Simulation summary

non-crystalline S-Se-Ge (23 at.% Se and 13 at.% Ge, balance S) by r2SCAN with HSE06's shift (remark: a learned potential made the glass; this method failed a lab check: Tauc gap, between like materials) → calculated Eg (Tauc) 2.128 eV
non-crystalline lanthanum titanium germanium oxide (La₀.₅₂Ti₀.₄Ge₀.₀₈O₁.₇₄) by r2SCAN with HSE06's shift (remark: a learned potential made the glass) → calculated Eg (Tauc) 4.65 eV, n(633 nm) 2.106
non-crystalline Sb-Te-Ge-Ga (31 at.% Te, 13 at.% Ge and 8 at.% Ga, balance Sb) by r2SCAN with HSE06's shift (remark: a learned potential made the glass; this method failed a lab check: Tauc gap, between like materials) → calculated Eg (Tauc) 0.342 eV
non-crystalline Sb-Se-Te-Ge (26 at.% Se, 17 at.% Te and 14 at.% Ge, balance Sb) by r2SCAN with HSE06's shift (remark: a learned potential made the glass; this method failed a lab check: Tauc gap, between like materials) → calculated Eg (Tauc) 0.522 eV
non-crystalline Sb-Ge-Te-Se (31 at.% Ge, 27 at.% Te and 5 at.% Se, balance Sb) by r2SCAN with HSE06's shift (remark: a learned potential made the glass; this method failed a lab check: Tauc gap, between like materials) → calculated Eg (Tauc) 0.320 eV
amorphous Sb33Ge11Te31S25 by r2SCAN with HSE06's shift (remark: a learned potential made the glass; this method failed a lab check: Tauc gap, between like materials) → calculated Eg (Tauc) 0.813 eV
non-crystalline Si-doped HfO₂ (11 cation % Si) by r2SCAN with HSE06's shift (remark: a learned potential made the glass) → calculated Eg (Tauc) 5.509 eV, n(633 nm) 2.034
non-crystalline AsSe₉ by r2SCAN with HSE06's shift (remark: a learned potential made the glass; this method failed a lab check: Tauc gap, between like materials) → calculated Eg (Tauc) 1.543 eV